Calculated properties

Task: estimate the r2SCAN meta-GGA result for Pb2BrCl3 [P-4m2].
Answer: volumetric mass density 5.56 g/cm3 and energy relative to the most stable decomposition products 35 meV atom⁻¹